Computed values

Ba₈Bi₄OF₂ (space group I4/mmm)
functional: r²SCAN+rVV10
Bader partial charge averaged over Ba sites: 1.34 e
Bader partial charge averaged over Bi sites: -1.86 e
Bader partial charge averaged over O sites: -1.48 e
Bader partial charge averaged over F sites: -0.89 e

Cu4Zn (space group I4/m)
functional: DFT (r2SCAN)
Bader partial charge averaged over Cu sites: -0.06 e
Bader partial charge averaged over Zn sites: 0.24 e

La₆BiAs₂Se₃ (space group C2/m)
functional: r²SCAN+rVV10
Bader partial charge averaged over La sites: 1.59 e
Bader partial charge averaged over Bi sites: -1.57 e
Bader partial charge averaged over As sites: -1.80 e
Bader partial charge averaged over Se sites: -1.46 e

TiNi (space group I4/mmm)
functional: DFT (r2SCAN)
Bader partial charge averaged over Ti sites: 1.29 e
Bader partial charge averaged over Ni sites: -1.29 e

CsRb₂PaCl₈ (space group P2/m)
functional: r²SCAN+rVV10
Bader partial charge averaged over Cs sites: 0.87 e
Bader partial charge averaged over Rb sites: 0.87 e
Bader partial charge averaged over Pa sites: 2.67 e
Bader partial charge averaged over Cl sites: -0.66 e

GaSnBr₃ (space group R3c)
functional: r²SCAN+rVV10
Bader partial charge averaged over Ga sites: 0.68 e
Bader partial charge averaged over Sn sites: 1.18 e
Bader partial charge averaged over Br sites: -0.62 e

Pd2SbO6 (space group P42/mnm)
functional: DFT (r2SCAN)
Bader partial charge averaged over Pd sites: 1.50 e
Bader partial charge averaged over Sb sites: 2.99 e
Bader partial charge averaged over O sites: -1.00 e

Hg₅Tl₂Te (space group Cm)
functional: DFT (r2SCAN)
Bader partial charge averaged over Hg sites: -0.05 e
Bader partial charge averaged over Tl sites: 0.39 e
Bader partial charge averaged over Te sites: -0.53 e